Calculated properties

When Na2BeO2 (P21/c) is calculated with r2SCAN meta-GGA, the cell volume is 465.6 Å³ and the number of atoms in the cell is 40.
We ran PBE+D3(BJ) on Sb2SeTe2 (R3m) and found that its cell volume (hexagonal axes) is 443.2 Å³ and its number of atoms in the cell is 15.
We ran r²SCANh on Ba2CdTeO6 (R-3) and found that its cell volume (hexagonal axes) is 436.5 Å³, its number of formula units Z is 3 and its volume per atom is 14.55 Å³.
When CuCNTe (R3m) is calculated with vdW-DF-cx, the cell volume (hexagonal axes, 12 atoms) is 285.8 Å³.
We ran r2SCAN meta-GGA on GaAlC2H6Te2 (P2) and found that its cell volume is 401.3 Å³ and its number of atoms in the cell is 24.
When IrRhCo2 (R-3m) is calculated with DFT (PBEsol), the cell volume (hexagonal axes) is 147.8 Å³, the number of formula units Z is 3 and the volume per atom is 12.32 Å³.
We ran r²SCAN+rVV10 on PbBi15Mg8Te32 (Cm) and found that its cell volume (112 atoms) is 3632 Å³ and its volume per atom is 32.43 Å³.
When FrLuTe2 (P6_3/mmc) is calculated with DFT (PBEsol), the cell volume is 298.2 Å³ and the number of formula units Z is 2.